DFT results

Within MACE-MPA-0+D3(BJ) (machine-learned potential), a sheet of Sn2PtS6 in C2/m (2 layers) is found to have an energy of cleavage of 0.48 J m⁻².

Within PET-MAD-S 1.6+D3(BJ) (machine-learned potential), a two-dimensional structure of ScPoBr in Pmmn (2-layer) is found to have an energy of cleavage of 0.25 J m⁻².

Within rVV10, a two-dimensional structure of Sn₂PtSe₆ in C2/m (2-layer) is found to have an energy of cleavage of 0.45 J m⁻².

A two-dimensional structure of In₂PbF₄ in I4/mmm (4-layer) was studied in vdW-DF3-opt1, where its energy of cleavage equals 0.42 J m⁻².

A two-dimensional structure of BiSb₅SeTe₈ in Cm (1L) was studied in PET-MAD-S 1.6+D3(BJ) (machine-learned potential), where its energy of cleavage equals 0.34 J m⁻².

A two-dimensional structure of Al₂S₂Se in C2/m (1L) was studied in PET-MAD-S 1.6+D3(BJ) (machine-learned potential), where its energy of cleavage equals 0.38 J m⁻².

A two-dimensional structure of Tl₂ZrBr₆ in R3̄ (1L) was studied in r2SCAN+rVV10, where its energy of cleavage equals 0.26 J m⁻².

A two-dimensional structure of InAlS₂Se in Cmc2₁ (1L) was studied in r2SCAN+D3(BJ), where its energy of cleavage equals 0.28 J m⁻².

Within optB88-vdW, a two-dimensional structure of Nb₃Se₂ in I4/mmm (2-layer) is found to have an energy of cleavage of 0.46 J m⁻².

A sheet of TeAsCl in P3m1 (3 layers) was studied in r2SCAN+D3(BJ), where its energy of cleavage equals 0.65 J m⁻².

A two-dimensional structure of ordered Hf₀.₅Zr₀.₅SSe in Cm (2-layer) was studied in HSE06+D3, where its energy of cleavage equals 0.24 J m⁻².

A two-dimensional structure of HfSn₂PtSe₈ in Cm (1L) was studied in rev-vdW-DF2, where its energy of cleavage equals 0.32 J m⁻².

A two-dimensional structure of Ag₂RhCl₆ in R3̄ (1L) was studied in rVV10, where its energy of cleavage equals 0.32 J m⁻².

Within r2SCAN+D3(BJ), a two-dimensional structure of W₄SnS₁₀ in Cm (1L) is found to have an energy of cleavage of 0.42 J m⁻².

A two-dimensional structure of Hf₂Zr₂VSe₁₀ in C2/m (1L) was studied in rVV10, where its energy of cleavage equals 0.42 J m⁻².

Within LDA, a two-dimensional structure of TiSbSe₄ in C2/m (1L) is found to have an energy of cleavage of 0.25 J m⁻².

A two-dimensional structure of TeSe₂ in R3̄m (2-layer) was studied in r2SCAN+D3(BJ), where its energy of cleavage equals 0.34 J m⁻².

A two-dimensional structure of PtSn₂V₂Se₁₀ in Cm (2-layer) was studied in rVV10 (remark: not the ground state; doubtful), where its energy of cleavage equals 0.44 J m⁻².

Within rev-vdW-DF2, a two-dimensional structure of Mg₃Sn₅O₈ in Cmm2 (1L) is found to have an energy of cleavage of 0.25 J m⁻².

A sheet of Mo3S5Te in Cm (2 layers) was studied in HSE06+D3, where its energy of cleavage equals 0.39 J m⁻².

Within rVV10, a sheet of Bi5SbS2Te7 in Cm (2 layers) is found to have an energy of cleavage of 0.41 J m⁻².

A two-dimensional structure of InGa₅TeSe₅ in Cm (1L) was studied in rVV10, where its energy of cleavage equals 0.31 J m⁻².

Within r2SCAN+D3(BJ), a two-dimensional structure of arsenic triselenide in P3̄m1 (1L) is found to have an energy of cleavage of 0.34 J m⁻².

Within r2SCAN+D3(BJ), a two-dimensional structure of TiSn₂S₂Se₄ in C2/m (2-layer) is found to have an energy of cleavage of 0.33 J m⁻².

Within HSE06+D3, a sheet of ZrTeSe4 in P2/m (1 layer) is found to have an energy of cleavage of 0.23 J m⁻².

Within HSE06+D3, a two-dimensional structure of PbZnTe₂ in R3m (1L) is found to have an energy of cleavage of 0.19 J m⁻².

Within r2SCAN+D3(BJ), a two-dimensional structure of ordered Hf₀.₇₅Zr₀.₂₅Se₀.₂₅Te₁.₇₅ in Cm (2-layer) is found to have an energy of cleavage of 0.36 J m⁻².

A two-dimensional structure of ordered HfS₀.₂Se₁.₆Te₀.₂ in Cm (2-layer) was studied in rVV10, where its energy of cleavage equals 0.39 J m⁻².

A two-dimensional structure of TiSnPt₂Se₈ in Cm (2-layer) was studied in HSE06+D3, where its energy of cleavage equals 0.25 J m⁻².

Within HSE06+D3, a two-dimensional structure of ordered Hf₀.₇₅Ti₀.₂₅SSe in Cm (2-layer) is found to have an energy of cleavage of 0.24 J m⁻².

A sheet of SrCdAsI in R-3m (1 layer) was studied in rVV10, where its energy of cleavage equals 0.24 J m⁻².

A two-dimensional structure of CuBiSeTe in R3̄m (1L) was studied in HSE06+D3, where its energy of cleavage equals 0.22 J m⁻².